Simulation summary

BaTbIO6 (space group P312) by r²SCAN → splitting of the top two valence bands 0.12 eV
Ba2PCl (space group R-3m) by r²SCAN+SOC (remark: The undoped crystal's own electrons and holes change the coefficient by 10 μV/K or more up to 10¹⁸ per cm³ at 900 K, and the second set's often at heavier doping and lower temperature too. Those values hang on the gap, and on giving electrons and holes the same relaxation time. r2SCAN usually makes a gap too narrow. HSE06 gives these bands a gap of 1.81 eV) → intrinsic Seebeck coefficient at 900 K -736 μV K⁻¹
Ti3ZnAl3Si2 (space group P-62m), on the lattice of Sc3ZnAl3Si2 by r²SCAN → average nearest-neighbor distance 2.612 Å, average Ti-site bond length (11 nearest neighbors) 2.951 Å
Ce2UN4 (space group Pbam) by HSE06 → maximum magnitude of the atomic-sphere moment μ(Ce) 0.90 μ_B
MnIr5Al6 (space group Cmmm) by r²SCAN → principal EFG component V_zz at the Mn site -5.32 ×10²¹ V/m², quadrupole asymmetry parameter for manganese 0.46, absolute value of the nuclear quadrupole coupling constant of manganese 42.5 MHz, highest NQR transition frequency for Mn 12.3 MHz
LaPd4Ag2 (space group I4/mmm) by r²SCAN → bulk elastic modulus 122 GPa
LaAgZnAs2 (space group P3m1), holes by r²SCAN+SOC (remark: The undoped crystal's own electrons and holes change the coefficient by 10 μV/K or more up to 10¹⁸ per cm³ at 600 K and up to 10¹⁹ at 900 K, and the second set's often at heavier doping and lower temperature too. Those values hang on the gap, and on giving electrons and holes the same relaxation time. r2SCAN usually makes a gap too narrow. HSE06 gives these bands a gap of 0.71 eV) → (PF/τ)_max (300 K, abs(S) ≥ 100 μV/K) 5.1 ×10¹⁰ W/(m K² s), (PF/τ)_max (600 K, abs(S) ≥ 100 μV/K) 22 ×10¹⁰ W/(m K² s)
post-perovskite MgGeO3, N at the O position, frac. coords [0, 0.37, 0.56], Wyckoff symbol 8f by r²SCAN with HSE06 band edges → FWHM at room temperature of the luminescence from hole capture by a centre of charge -1 0.75 eV
CsRbZnSn (space group P21/m) by r²SCAN → calculated minimum direct band gap 0.65 eV, calculated band gap with SOC 0.66 eV
Ca5SnTe6 (space group C2/m), for T = 300 K by r²SCAN+rVV10 → intragrain lattice thermal conductivity along a for a grain size of 100 nm 2.7 W/mK, κ_L along b in a single 100 nm grain 2.3 W/mK, intragranular κ_lat along the c axis (grain size 100 nm) 2.7 W/mK
AgZn2InSe4 (space group I-42m) by PET-MAD-S 1.6 (machine-learned potential) (remark: without LO-TO splitting) → top zone-centre optical mode 215 cm^-1
In2Se (space group P63/mmc) by r²SCAN+rVV10 → electronic DOS at the Fermi energy 0.28 per eV per atom